{"formula": "Rh2Ni3Nb3", "sg": "Pmmm", "xc": "DFT-r2SCAN", "minimum Ni–Rh interatomic distance [Å]": 2.63, "minimum Nb–Ni interatomic distance [Å]": 2.64}
{"formula": "Sn2(PO4)Cl", "sg": "Ama2", "xc": "r2SCAN shifted to the HSE06 gap", "refractive index na at 589 nm": 2.04, "refractive index at 589 nm for light polarized along b": 2.17, "refractive index at 589 nm for light polarized along c": 2.07}
{"formula": "Ir6Ru2Ni", "sg": "C2/m", "xc": "DFT-r2SCAN", "N(EF) [per eV per atom]": 0.87}
{"formula": "kagome iron germanide", "xc": "DFT-r2SCAN", "resistivity scaling figure of merit ρ0 × λ [10⁻¹⁶ Ω m²]": 19.3, "(ρλ)_min (best transport axis) [10⁻¹⁶ Ω m²]": 16.2, "product of bulk resistivity and mean free path along the least favourable axis [10⁻¹⁶ Ω m²]": 31.6, "majority-minus-minority spin polarisation of the current [%]": 0.00}
{"formula": "Mg9Fe3Al8Si12O48", "sg": "P1", "xc": "DFT-HSE06", "largest absolute integrated magnetization in any Fe atomic sphere [Bohr magnetons]": 3.56}
{"formula": "NbFeSb(100) grown on CuCrO2(1-102)", "xc": "r2SCAN+rVV10 with HSE06 band edges", "VBO (film − the substrate) [eV]": 0.980, "CBO (film − the substrate) [eV]": -1.02}
{"formula": "VMn2Ru", "sg": "F-43m", "xc": "DFT-r2SCAN", "ε2 at 0.5 eV excluding the intraband (Drude) term": 64, "ε2 at 0.75 eV excluding the intraband (Drude) term": 45, "ε2 at 1 eV excluding the intraband (Drude) term": 38, "ε2 at 1.25 eV excluding the intraband (Drude) term": 25, "ε2 at 1.5 eV excluding the intraband (Drude) term": 24, "ε2 at 2 eV excluding the intraband (Drude) term": 28}
{"formula": "Pt4Pd5Nb2Hf", "sg": "I4/mmm", "xc": "DFT-r2SCAN", "electron occupation of the 5d subshell per platinum atom": 8.9, "centroid of the occupied Pt 5d PDOS (EF = 0) [eV]": -3.77}